First-principles data

r2SCAN+U gives Ba1 Cr1 F7 Mg1 (space group P2_1/c, monoclinic) a heat of formation of -3.68 eV/atom.

r2SCAN with HSE06 band edges gives an interstitial H atom in F6 Ti1 Zn1 (space group R-3, rhombohedral) a 300 K emission peak width (FWHM) for capture of a VBM hole by the 0 charge state of 0.57 eV.

r2SCAN+rVV10 gives the (0 1 0) C2H6K3O8P surface (space group P-1, triclinic) (O-terminated, with K beneath, from the bulk band edges) a surface ionization potential of 6.40 eV.

r2SCAN+rVV10 gives Cd1 Mg3 Po4 (space group P-43m, cubic) a compression modulus of 34 GPa.

r2SCAN+rVV10 gives RbTi4TaO2N4 (space group P63/mmc) an average volume per atom of 10.7 A^3/atom.

r²SCAN gives Rh4 Sr3 Zn4 (space group I-43m, cubic) a spectral reflectance R(λ) at 450 nm of 54 %, a spectral reflectance R(λ) at 550 nm of 57 %, a spectral reflectance R(λ) at 633 nm of 63 % and a spectral reflectance R(λ) at 650 nm of 63 %.

PET-OMat-S (machine-learned potential) gives substitutional Bi on the Ge site (site 2 of 4) in Ge2 Se2 Sn1 Te1 (space group P3m1, trigonal) (1 out of 12) an energy of substitution of 0.13 eV.

r²SCAN predicts that a (100) film of Zr2Ni2Sb (about 10 Å thick (on the ordered crystal's own axes), with Au for the outermost Ni) has a near-Fermi-level density of states (DOS, window half-width ≈ 0.2 eV) of 0.569 states/eV per atom.

r²SCAN gives Eu1 Si6 (space group Cmcm, orthorhombic) a shear modulus of 47.8 GPa, an elastic modulus of 120 GPa, a Poisson's ratio ν of 0.26, a D_calc of 4.04 g cm⁻³, an incompressibility K of 82.0 GPa and an A^U of 0.65.

r2SCAN+rVV10 shifted to the HSE06 gap gives Ag1 Ba1 S4 V1 (space group P2_1/m, monoclinic) a computed optical absorption onset relative to E_g of 0.37 eV, an energy at which direct absorption first reaches 10 per micrometre of 2.31 eV, an absorption coefficient at 589 nm from direct transitions of 0.00 per μm and an ideal solar conversion efficiency of a 0.5 micron thick PV cell without phonon-assisted absorption of 14.9 %.

TASK predicts that B1 N1 (space group Fmm2, orthorhombic) ([100], [010] shear strain component = +4.5%) has a conduction-band effective mass of 0.46 m0.

r2SCAN+rVV10 predicts that CaCl2·2H2O (space group Pbcn, orthorhombic) has a computed E_g of 5.99 eV.

GGA-PBEsol gives Al1 Ni5 (space group Cmmm, orthorhombic) a frequency of the lowest Γ-point optical mode (negative values denote imaginary frequencies) of 192.1 cm-1.

r²SCAN gives In1 Sc8 Zn2 (space group C2/m, monoclinic) an electric field gradient V_zz at Zn of -1.22 ×10²¹ V/m², an EFG asymmetry parameter η at the Zn site of 1, an abs(C_Q) for Zn of 3.59 MHz, a highest nuclear quadrupole resonance frequency of zinc of 0.951 MHz, an electric field gradient V_zz at In of -3.40 ×10²¹ V/m² and an EFG asymmetry parameter η at the In site of 0.31.

r²SCAN gives Sc1 Y5 (space group P-62m, hexagonal) an electronic DOS at the Fermi energy of 0.76 per eV per atom.

r2SCAN+rVV10 predicts that melt-quenched amorphous Si0.28Sr0.26Al0.23Zr0.23O0.75N0.59 (remark: a learned potential made the glass; this method failed its lab check; its conductivities tend to be low) has a harmonic (Allen-Feldman) thermal conductivity at 100 K of 0.371 W m⁻¹ K⁻¹, a harmonic (Allen-Feldman) thermal conductivity at 150 K of 0.507 W m⁻¹ K⁻¹, a harmonic (Allen-Feldman) thermal conductivity at 200 K of 0.604 W m⁻¹ K⁻¹, a harmonic (Allen-Feldman) thermal conductivity at 250 K of 0.675 W m⁻¹ K⁻¹, a harmonic (Allen-Feldman) thermal conductivity at 400 K of 0.797 W m⁻¹ K⁻¹ and a harmonic (Allen-Feldman) thermal conductivity at 500 K of 0.838 W m⁻¹ K⁻¹.

r2SCAN with HSE06 band edges predicts that Mg vacancy in MgGa2GeN4 (space group I-42m) (in the growth that favours it most) has a defect formation energy ΔH_D,q (q = +4, E_F = E_V) of 5.02 eV, a defect formation energy ΔH_D,q (q = +2, E_F = E_V) of 5.58 eV, a defect formation energy ΔH_D,q (q = -1, E_F = E_V) of 7.36 eV and a defect formation energy ΔH_D,q (q = -2, E_F = E_V) of 9.34 eV.

r²SCAN predicts that SrLaPd4 (space group F-43m) has a bare Drude plasma energy of 3.63 eV, an energy of the lowest-lying plasmon of 7.96 eV, a −ε_1/ε_2 at 633 nm of 0.11, a solar absorptance of an opaque sample of 45 %, a daylight transmission at 10 nm thickness of 29 % and an average interband ε₂ between 800 and 2500 nm of 27.

r²SCAN gives Pt1 Sn1 (space group Pnma, orthorhombic) a volume-specific absorption cross-section σ_abs/V of a small sphere in H₂O (400–700 nm) of 13 μm²/μm³ and a volume-specific absorption cross-section σ_abs/V of a small sphere in H₂O (700–1350 nm) of 4.9 μm²/μm³.

r2SCAN with HSE06 band edges predicts that a VSn2/AlN(000-1) Schottky junction (remark: this method failed its lab check) has a Schottky barrier Φ_n of 2.11 eV and a Schottky barrier Φ_p of 3.49 eV.

r²SCAN predicts that wurtzite-derived Mg2SbN3 has an effective mass of electrons along the crystallographic c axis of 0.21 m0, an effective mass of electrons along the crystallographic b axis of 0.25 m0 and an electron effective mass m_e* along the a direction of 0.28 m0.

r2SCAN+rVV10 predicts that Mo2 Ru1 Te4 (space group P-1, triclinic) has an energy separation ΔE to the next valence band of 0.05 eV.

r²SCAN predicts that P4 Sc3 Y1 (space group Cmmm, orthorhombic) has an interband contribution to ε_2 at 3 eV of 11 and an interband contribution to ε_2 at 5 eV of 8.7.

GGA-PBEsol gives Al1 Ga4 N5 (space group I-4m2, tetragonal) (at a pressure of 2 GPa) a frequency of the lowest Γ-point optical mode (negative values denote imaginary frequencies) of 131.3 cm-1, a κ_l,avg (300 K) of 113.3 W m⁻¹ K⁻¹, a phonon thermal conductivity perpendicular to the c-axis at 300 K of 130.8 W m⁻¹ K⁻¹ and a κ_l,avg (300 K, no isotope scattering) of 127.5 W m⁻¹ K⁻¹.

r²SCAN gives Ag1 Cu3 (space group Cmmm, orthorhombic) an average interband ε₂ between 800 and 2500 nm of 5.5.

r²SCAN gives Se1 Ti1 (space group Pnma, orthorhombic) a solar absorptance of an opaque sample of 51 %, a daylight transmission at 10 nm thickness of 32 %, a width of the hyperbolic frequency range of 0.00 eV and an average interband ε₂ between 800 and 2500 nm of 30.

r²SCAN predicts that Ca2 Na3 Np1 S6 (space group C2/m, monoclinic) has a conduction-band effective mass of 3.70 m0.

r²SCAN gives Al1 Mn1 Si1 (space group P4/nmm, tetragonal) a max. atomic moment of 2.20 μ_B, a μ_0M of 0.60 T, a modulus of the electron spin polarization P(E_F) of 25 % and an E(lowest non-FM order) − E(FM) of 21 meV per magnetic atom.

r2SCAN+U predicts that NiB4O7 (space group P6522) has a heat of formation of -2.42 eV/atom.

HSE gives InGa2As3 (space group Cc) a computed minimum direct band gap of 1.01 eV and a computed band gap in the presence of spin-orbit coupling of 0.91 eV.

r²SCAN gives Li2 Se3 Si1 (space group Cmc2_1, orthorhombic) an energy separation ΔE to the next valence band of 0.00 eV.

r²SCAN gives Ca1 Ga1 Li1 P2 (space group C2/m, monoclinic) a formation energy relative to the convex hull of 39 meV/atom, a cohesive energy of the solid of 3.55 eV/atom and a D_calc of 2.93 g cm⁻³.